DFT results

Calculations on Ni at the Zn position in CaZnGe (space group P6_3/mmc, hexagonal) (sublattice concentration 1/8) with r²SCAN yield a substitution energy of 0.5 eV.
With PET-OMAD-S (machine-learned potential), we obtain for Na at the K position in B1 KBr (sublattice concentration 1/16) a substitution energy of 0.5 eV.
With r²SCAN, we obtain for Pb at the In position (next to 4 As) in In5NAs4 (space group I-4, tetragonal) (sublattice concentration 1/20) (remark: doubtful) a substitution energy of 1.2 eV.
With LDA, we obtain for P at the N position (site 6 of 6) in Sc2In3GaN6 (space group Cm, monoclinic) (sublattice concentration 1/24) (remark: doubtful: it includes the strain energy of another functional's geometry) a substitution energy of 3.7 eV.
Calculations on Na at the Nb position in lithium niobite (LiNbO2) (sublattice concentration 1/8) with LDA (remark: doubtful: it includes the strain energy of another functional's geometry) yield a substitution energy of 3.4 eV.
With r²SCAN+D3(BJ), we obtain for Lu at the Sn position (3-fold site) in Sn3O4 (space group P2_1/c, monoclinic) (sublattice concentration 1/12) a substitution energy of -2.5 eV.
With vdW-DF-cx, we obtain for As at the vanadium position in D022 VAl3 (space group I4/mmm, tetragonal) (sublattice concentration 1/9) (remark: doubtful: it includes the strain energy of another functional's geometry) a substitution energy of 2.8 eV.
Calculations on Pt at the Co position in VIrCoGa (space group F-43m, cubic) (sublattice concentration 1/8) with PBEsol yield a substitution energy of 0.3 eV.
Calculations on Na substituting for Zn in Cu2ZnSnS4 (space group I-4) (1 in 4) with r²SCAN (remark: doubtful) yield a substitution energy of 0.2 eV.
Calculations on Sn substituting for Al (site 2 of 4) in Mo3Al8 (space group C2/m) (1 in 24) with optB88-vdW (remark: doubtful: it includes the strain energy of another functional's geometry) yield a substitution energy of 1.9 eV.
Calculations on Sn at the Co position in CoCl3 (space group C2/m, monoclinic) (sublattice concentration 1/8) with r²SCAN+rVV10 (remark: doubtful: the cells may be in different spin or electronic states, so their differences needn't come from the stated change) yield a substitution energy of 1.3 eV.
With PET-OMat-S (machine-learned potential), we obtain for Ag substituting for Ni in Ca3PtPd2Ni6 (space group C2/m) (1 in 18) a substitution energy of 0.1 eV.
With r²SCAN+D3(BJ), we obtain for Sb at the Se position (site 2 of 2) in ZrSe2 (space group P6_3/mmc, hexagonal) (sublattice concentration 1/24) a substitution energy of 2.2 eV.
Calculations on Ge substituting for Al in AlB2 (space group P6/mmm) (1 in 8) with OFR2 yield a substitution energy of 2.3 eV.
With PBEsol, we obtain for P at the S position (site 2 of 3) in Sr2Hf3S8 (space group C2/m, monoclinic) (sublattice concentration 1/16) a substitution energy of 2.8 eV.
Calculations on Pb at the Ge position (site 3 of 4) in GeSiC (space group P1, triclinic) (sublattice concentration 1/8) with HSE06 yield a substitution energy of 1.5 eV.